{"formula": "MgZn2O3", "sg": "F222", "xc": "rigid-ion Morse (force field)", "unit cell volume (Z = 4) [Å³]": 283.4}
{"formula": "Al3Ga2As5", "sg": "Imm2", "xc": "vdW-DF2", "unit cell volume [Å³]": 510.2, "number of formula units Z": 2, "volume per atom [Å³]": 25.51}
{"formula": "LaAl3S6", "sg": "R3", "xc": "DFT-HSE06", "cell volume (hexagonal axes) [Å³]": 579.8, "number of atoms in the cell": 30}
{"formula": "InZn3La", "sg": "I4mm", "xc": "optB88-vdW", "volume of the unit cell (Z = 2) [Å³]": 213.2}
{"formula": "GaLaSr2S5", "sg": "P2_1/c", "xc": "DFT-r2SCAN", "cell volume V [Å³]": 885.6, "number of atoms in the cell": 36, "volume per atom [Å³]": 24.60}
{"formula": "Sr4GeS5", "sg": "I4/mmm", "xc": "PET-OMAD-S (machine-learned potential)", "unit cell volume [Å³]": 506.1, "number of formula units Z": 2}
{"formula": "Rh6LaGeSi3", "sg": "P-6m2", "xc": "DFT-r2SCAN", "unit cell volume [Å³]": 165.4, "number of atoms in the cell": 11}
{"formula": "CrCuO4", "sg": "Cmcm", "xc": "r2SCAN+U", "unit-cell volume (24 atoms) [Å³]": 278.9}
{"formula": "KAlSe2", "sg": "C2/c", "xc": "DFT-r2SCAN", "cell volume [Å³]": 482.3, "number of formula units Z": 4}
{"formula": "HfSi3CGe3", "sg": "R3m", "xc": "HSE12", "cell volume V (hexagonal axes, 24 atoms) [Å³]": 472.1}
{"formula": "Pb6Fe6Nb", "sg": "P6/mmm", "xc": "DFT-PBEsol", "volume of the conventional unit cell (Z = 1) [Å³]": 231.2}
{"formula": "PbGe8Si3", "sg": "P3m1", "xc": "DFT-r2SCAN", "conventional cell volume (12 atoms) [Å³]": 280.5, "volume per atom [Å³]": 23.37}
{"formula": "Ni8AuFe3", "sg": "Pmmm", "xc": "DFT-PBEsol", "unit cell volume [Å³]": 134.7, "number of atoms in the cell": 12, "volume per atom [Å³]": 11.22}
{"formula": "CsOH", "sg": "Cmc2_1", "xc": "DFT-PBE", "unit cell volume [Å³]": 238.1, "number of atoms in the cell": 12, "volume per atom [Å³]": 19.84}
{"formula": "Zn2SSe", "sg": "P-4m2", "xc": "DFT-r2SCAN", "unit cell volume [Å³]": 84.42, "number of formula units Z": 1}
{"formula": "Cu2PbBaF8", "sg": "I422", "xc": "r2SCAN+U", "cell volume V [Å³]": 371.8, "number of atoms in the cell": 24, "volume per atom [Å³]": 15.49}
{"formula": "L12-ordered Au3Ag", "xc": "EAM (force field)", "cell volume V (4 atoms) [Å³]": 67.22, "volume per atom [Å³]": 16.81}
{"formula": "orthorhombic GaAgSe2", "xc": "DFT-PBEsol", "unit cell volume [Å³]": 389.2, "number of atoms in the cell": 16}
{"formula": "BiPd3Mg2", "sg": "C2/m", "xc": "DFT-PBEsol", "unit cell volume [Å³]": 206.1, "number of atoms in the cell": 12}
{"formula": "Ta2NbRu", "sg": "Fm-3m", "xc": "rMS-RPBEl", "cell volume (Z = 4) [Å³]": 263.4}
{"formula": "BiNb6Sb", "sg": "Pm-3", "xc": "DFT-r2SCAN", "conventional cell volume (8 atoms) [Å³]": 150.3}
{"formula": "cubic perovskite CaCsBr3", "sg": "Pm-3m", "xc": "PET-OMat-S (machine-learned potential)", "cell volume V [Å³]": 192.3, "number of atoms in the cell": 5, "volume per atom [Å³]": 38.45}
{"formula": "FeB-type TiB", "xc": "optB88-vdW", "volume of the unit cell (Z = 4) [Å³]": 85.20}
{"formula": "Ta2Zn2NF11", "sg": "C2/c", "xc": "DFT-HSE06", "volume of the unit cell [Å³]": 1007, "number of formula units Z": 4, "volume per atom [Å³]": 15.74}